First-principles data

Within PBEsol, Sc2Ni4SiGeC2 (Amm2, No. 38) is found to have a conventional cell volume of 245.1 Å³ and a number of formula units Z of 2.
Within r²SCAN+D3, Ti2N2BrCl (Pmmn, No. 59) is found to have a volume of the conventional unit cell of 208.4 Å³, a number of formula units Z of 2 and a volume per atom of 17.37 Å³.
CsNa2Y2(BO3)(PO4)2 (Cmcm, No. 63) was studied in r2SCAN, where its unit cell volume equals 1104 Å³ and its number of atoms in the cell equals 76.
ZrTiSi4 (F222, No. 22) was studied in SevenNet-l3i5 (machine-learned potential), where its unit cell volume equals 368.1 Å³ and its number of formula units Z equals 4.
Within SevenNet-0 (machine-learned potential), CuFeO2 (C2/m) (remark: doubtful) is found to have a cell volume V (8 atoms) of 94.11 Å³ and a volume per atom of 11.76 Å³.
Within r2SCAN, chalcopyrite CdGeP2 (I-42d) is found to have a unit cell volume (Z = 4) of 360.0 Å³.
Within PBEsol, Mn3Al5 (Cmmm, No. 65) is found to have a unit-cell volume of 214.7 Å³, a number of formula units Z of 2 and a volume per atom of 13.42 Å³.
Within r2SCAN, RbMgSb (P4/nmm, No. 129) is found to have a cell volume (Z = 2) of 205.0 Å³.
Within LDA, GeSiO4 (F-43m, No. 216) is found to have a unit-cell volume of 454.3 Å³, a number of formula units Z of 4 and a volume per atom of 18.93 Å³.
Within r2SCAN, TlTaF6 (P312, No. 149) is found to have a volume of the conventional unit cell of 162.6 Å³, a number of atoms in the cell of 8 and a volume per atom of 20.32 Å³.
Within HSE06, La2CuAl3 (P3m1) is found to have a unit-cell volume of 144.0 Å³, a number of atoms in the cell of 6 and a volume per atom of 24.01 Å³.
SrPbSn2O6 (I-42m, No. 121) was studied in SevenNet-l3i5 (machine-learned potential), where its conventional cell volume equals 277.5 Å³ and its number of atoms in the cell equals 20.
Ge3Si2 (R-3m, No. 166) was studied in r²SCAN+SOC, where its unit cell volume (hexagonal axes) equals 648.2 Å³ and its number of atoms in the cell equals 30.
SrAuZn3 (I4mm, No. 107) was studied in vdW-DF2, where its unit cell volume (10 atoms) equals 237.5 Å³.
GaAl4N5 (Imm2) was studied in LDA, where its conventional cell volume equals 208.1 Å³ and its number of formula units Z equals 2.
SiSn (Amm2, No. 38) was studied in GFN1-xTB (tight binding), where its cell volume V equals 415.5 Å³ and its number of atoms in the cell equals 16.